First-principles data

vdW-DF2 predicts that La$_{2}$Ta$_{2}$O$_{9}$ [C2/m] has a volume of the unit cell (26 atoms) of 410.9 Å³.

LDA gives ZnHg$_{2}$STe$_{2}$ [P3m1] a volume of the unit cell of 170.4 Å³ and a number of formula units Z of 1.

r2SCAN+rVV10 predicts that YbAgBi [P6$_{3}$mc] has a volume of the unit cell (Z = 2) of 152.6 Å³.

r2SCAN gives Li$_{2}$ZnSiS$_{2}$Se$_{2}$ [C2] a volume of the unit cell of 330.5 Å³ and a number of formula units Z of 2.

r2SCAN+rVV10 predicts that BaCu$_{6}$P$_{2}$ [I4/mmm] has a volume of the unit cell (Z = 2) of 282.2 Å³.

r2SCAN gives Mg$_{4}$ZnHgO$_{6}$ [C2/m] a volume of the unit cell (Z = 2) of 248.0 Å³.

r2SCAN predicts that ZrTiZnN [P2/m] has a volume of the unit cell (Z = 2) of 117.3 Å³.

SevenNet-l3i5 (machine-learned potential) gives ScInO$_{3}$ [R3c] a volume of the unit cell (hexagonal axes) of 378.1 Å³ and a number of atoms in the cell of 30.

PBE gives Hf$_{5}$Ir$_{13}$Cu$_{2}$ [P4/mmm] a volume of the unit cell of 309.4 Å³, a number of atoms in the cell of 20 and a volume per atom of 15.47 Å³.

HSE06 gives FeB-type HfSi [Pnma] a volume of the unit cell of 135.9 Å³ and a number of formula units Z of 4.

r2SCAN gives TaIr [I4$_{1}$/amd] a volume of the unit cell (8 atoms) of 127.3 Å³.

MACE-MPA-0 (machine-learned potential) predicts that CdAu$_{2}$Zn [P4/mmm] has a volume of the unit cell of 71.53 Å³ and a number of formula units Z of 1.